Simulation summary

We ran r2SCAN on Rb4CuSi2O7 in #2 (at 300 K) and found that its third- to second-order force ratio F3/F2 in percent at classical thermal displacements is 17.
We ran r2SCAN on ScIn(PO4)2 in #119 (at 300 K) and found that its third- to second-order force ratio F3/F2 in percent at classical thermal displacements is 13, its percentage of the inverse lifetime of heat-carrying phonons due to four-phonon collisions is 5 and its percentage of κ_lat carried by phonon coherences is 4.
We ran r2SCAN+rVV10 on Ca2MgSbAs in Cmc21 (at 300 K) and found that its third- to second-order force ratio F3/F2 in percent at classical thermal displacements is 18, its percentage of the inverse lifetime of heat-carrying phonons due to four-phonon collisions is 4 and its percentage of κ_lat carried by phonon coherences is 4.
When BaGd2Se4 in #62 (at 600 K) is calculated with r2SCAN+rVV10, the third- to second-order force ratio F3/F2 in percent at classical thermal displacements is 26, the percentage of the inverse lifetime of heat-carrying phonons due to four-phonon collisions is 11 and the percentage of κ_lat carried by phonon coherences is 18.
We ran r2SCAN on AuRhO2 in #194 (at 600 K) and found that its third- to second-order force ratio F3/F2 in percent at classical thermal displacements is 20, its percentage of the inverse lifetime of heat-carrying phonons due to four-phonon collisions is 17 and its percentage of κ_lat carried by phonon coherences is 1.
We ran r2SCAN on Mn7Pd9 in #139 (at 600 K) and found that its third- to second-order force ratio F3/F2 in percent at classical thermal displacements is 25 and its percentage of the inverse lifetime of heat-carrying phonons due to four-phonon collisions is 13.
We ran r2SCAN on Mg2Sn3O8 in P63mc (at 300 K) and found that its third- to second-order force ratio F3/F2 in percent at classical thermal displacements is 15, its percentage of the inverse lifetime of heat-carrying phonons due to four-phonon collisions is 3 and its percentage of κ_lat carried by phonon coherences is 3.
When Cs2Pd3Se4 in #69 (at 300 K) is calculated with r2SCAN+rVV10, the third- to second-order force ratio F3/F2 in percent at classical thermal displacements is 22, the percentage of the inverse lifetime of heat-carrying phonons due to four-phonon collisions is 13 and the percentage of κ_lat carried by phonon coherences is 4.
We ran r2SCAN+rVV10 on CuZn(OH)3Cl in #11 (at 300 K) and found that its third- to second-order force ratio F3/F2 in percent at classical thermal displacements is 19.
We ran r2SCAN on Ag2Cu2O3 in #141 (at 600 K) and found that its third- to second-order force ratio F3/F2 in percent at classical thermal displacements is 29, its percentage of the inverse lifetime of heat-carrying phonons due to four-phonon collisions is 23 and its percentage of κ_lat carried by phonon coherences is 18.
We ran r2SCAN+rVV10 on Ba3GeS5 in #140 (at 300 K) and found that its third- to second-order force ratio F3/F2 in percent at classical thermal displacements is 20, its percentage of the inverse lifetime of heat-carrying phonons due to four-phonon collisions is 19 and its percentage of κ_lat carried by phonon coherences is 28.
We ran r2SCAN on Sr2O(CN2) in #166 (at 300 K) and found that its third- to second-order force ratio F3/F2 in percent at classical thermal displacements is 17, its percentage of the inverse lifetime of heat-carrying phonons due to four-phonon collisions is 22 and its percentage of κ_lat carried by phonon coherences is 9.
We ran r2SCAN on CaAgP in #62 (at 300 K) and found that its third- to second-order force ratio F3/F2 in percent at classical thermal displacements is 20, its percentage of the inverse lifetime of heat-carrying phonons due to four-phonon collisions is 18 and its percentage of κ_lat carried by phonon coherences is 10.
We ran r2SCAN on BaPr2CoS5 in #140 (at 600 K) and found that its third- to second-order force ratio F3/F2 in percent at classical thermal displacements is 26, its percentage of the inverse lifetime of heat-carrying phonons due to four-phonon collisions is 14 and its percentage of κ_lat carried by phonon coherences is 31.
We ran r2SCAN+rVV10 on β-PbO in #57 (at 300 K) and found that its third- to second-order force ratio F3/F2 in percent at classical thermal displacements is 19, its percentage of the inverse lifetime of heat-carrying phonons due to four-phonon collisions is 12 and its percentage of κ_lat carried by phonon coherences is 7.
When PdAuTeO6 in C2/c (at 300 K) is calculated with r2SCAN, the third- to second-order force ratio F3/F2 in percent at classical thermal displacements is 15, the percentage of the inverse lifetime of heat-carrying phonons due to four-phonon collisions is 4 and the percentage of κ_lat carried by phonon coherences is 2.
When NdTa7O19 in #188 (at 300 K) is calculated with r2SCAN, the third- to second-order force ratio F3/F2 in percent at classical thermal displacements is 12 and the percentage of κ_lat carried by phonon coherences is 36.
We ran r2SCAN on Y6NiSi2S14 in #143 (at 300 K) and found that its third- to second-order force ratio F3/F2 in percent at classical thermal displacements is 16, its percentage of the inverse lifetime of heat-carrying phonons due to four-phonon collisions is 6 and its percentage of κ_lat carried by phonon coherences is 14.
When NiHfCl6 in #163 (at 600 K) is calculated with r2SCAN+U+rVV10, the third- to second-order force ratio F3/F2 in percent at classical thermal displacements is 27, the percentage of the inverse lifetime of heat-carrying phonons due to four-phonon collisions is 17 and the percentage of κ_lat carried by phonon coherences is 15.
When chalcopyrite MgGeAs2 (at 300 K) is calculated with r2SCAN, the third- to second-order force ratio F3/F2 in percent at classical thermal displacements is 18, the percentage of the inverse lifetime of heat-carrying phonons due to four-phonon collisions is 10 and the percentage of κ_lat carried by phonon coherences is 1.
We ran r2SCAN+U+rVV10 on CdCl2-type NiCl2 in R-3m (at 600 K) and found that its third- to second-order force ratio F3/F2 in percent at classical thermal displacements is 26, its percentage of the inverse lifetime of heat-carrying phonons due to four-phonon collisions is 13 and its percentage of κ_lat carried by phonon coherences is 3.
We ran r2SCAN on Mg5CdS6 in #12 (at 600 K) and found that its third- to second-order force ratio F3/F2 in percent at classical thermal displacements is 28 and its percentage of the inverse lifetime of heat-carrying phonons due to four-phonon collisions is 20.
We ran r2SCAN on Lu5Y3O12 in #24 (at 300 K) and found that its third- to second-order force ratio F3/F2 in percent at classical thermal displacements is 14, its percentage of the inverse lifetime of heat-carrying phonons due to four-phonon collisions is 2 and its percentage of κ_lat carried by phonon coherences is 5.
We ran r2SCAN on Bi2MoO6 in #29 (at 300 K) and found that its third- to second-order force ratio F3/F2 in percent at classical thermal displacements is 14, its percentage of the inverse lifetime of heat-carrying phonons due to four-phonon collisions is 11 and its percentage of κ_lat carried by phonon coherences is 34.
When Ba2AsP in #8 (at 600 K) is calculated with r2SCAN+rVV10, the third- to second-order force ratio F3/F2 in percent at classical thermal displacements is 30, the percentage of the inverse lifetime of heat-carrying phonons due to four-phonon collisions is 14 and the percentage of κ_lat carried by phonon coherences is 7.